DFT results

Formula & Symmetry & Functional & Remark & Result \\
\hline
pyrite-type PtAs2(110)/cubic antiperovskite Ca3PN(110) & - & r2SCAN+rVV10 & - & work per unit area to separate the interface into two free surfaces 1.29 J m-2; minimum atom–atom distance between film and substrate 1.80 Å; interface dipole 2.82 eV \\
CaCo4(TeO3)4Cl2 & C2/c & derived from the RPA on the spins' coupling (on r2SCAN+U's orbitals) & too small to rank the orders & energy gain of the best antiparallel spin arrangement over parallel alignment in the random phase approximation 3.5 meV per magnetic atom \\